Compound  Space group  Method  Remark  Result
Au2Ca3Ge4  No. 12  DFT-r2SCAN  -  E above hull 30 meV per atom; cohesive energy of the solid 3.86 eV/atom; Fermi-level density of states 0.40 per eV per atom; bare electronic specific heat coefficient γ 8.55 mJ/(mol K²); ρ 6.50 g/cc; SOC-corrected formation energy -0.696 eV/atom
AlTi6Zn  No. 200  PBEsol+DMFT  -  linear specific heat coefficient γ 14.792 mJ/(mol K²)
tetragonal As2BaNi2  -  DFT-r2SCAN  -  S_vib(50 K) 29.5 J/(mol K); S_vib(100 K) 77.0 J/(mol K); S_vib(200 K) 147.5 J/(mol K); S_vib(298 K) 193.5 J/(mol K); S_vib(600 K) 278.5 J/(mol K); S_vib(1000 K) 342.0 J/(mol K)
Ga2Sc5Si  No. 140  DFT-r2SCAN  -  E above hull 49 meV per atom; cohesive energy of the solid 4.44 eV/atom; Fermi-level density of states 0.81 per eV per atom; bare electronic specific heat coefficient γ 15.28 mJ/(mol K²); ρ 4.01 g/cc
CuSSeZn  No. 160  DFT-r2SCAN  -  E above hull 82 meV per atom; cohesive energy of the solid 3.22 eV/atom; Fermi-level density of states 0.54 per eV per atom; bare electronic specific heat coefficient γ 5.08 mJ/(mol K²); ρ 5.03 g/cc
amorphous arsenic-antimony-selenium (17 at.% As, 13 at.% Sb and 70 at.% Se)  -  r2SCAN+rVV10  a learned potential made the glass  vibrational entropy S_vib at room temperature 5.23 k_B per atom; zero-point energy per atom 24.1 meV per atom
Ga3MgSn4Sr2  No. 115  DFT-r2SCAN  -  E above hull 95 meV per atom; cohesive energy of the solid 3.04 eV/atom; Fermi-level density of states 0.29 per eV per atom; bare electronic specific heat coefficient γ 6.9 mJ/(mol K²); ρ 5.47 g/cc; SOC-corrected formation energy -0.350 eV/atom
NiSiZn  No. 131  PBEsol+DMFT  -  linear specific heat coefficient γ 3.438 mJ/(mol K²)